First-principles data

## Ca3Rh(CN)3 (P63/m)
r²SCAN results
vibrational entropy (50 K): 19 J/(mol K)
vibrational entropy (100 K): 65 J/(mol K)
vibrational entropy (200 K): 152 J/(mol K)
vibrational entropy (298 K): 221 J/(mol K)
vibrational entropy (600 K): 364 J/(mol K)
vibrational entropy (1000 K): 481 J/(mol K)

## monoclinic MoSbO5 (C2/c), pressurized to 4 GPa
PBEsol+DMFT results
electronic heat capacity coefficient γ: 5.180 mJ/(mol K²)